LaMgGa₄ in P6/mmm was studied in r2SCAN+rVV10, where its total magnetic moment per formula unit equals 0.00 μB. Within DFT-HSE06, Ir₅PtIn₃GeS₄ in P2 is found to have a magnetic moment of 0.00 μB/formula unit.